Zr2Sn3S2Se8 (P3m1) by r²SCAN+D3(BJ) → unit cell volume (15 atoms) 380.3 Å³, volume per atom 25.36 Å³
CoGaGe (F-43m) by PBEsol → unit cell volume 173.0 Å³, number of atoms in the cell 12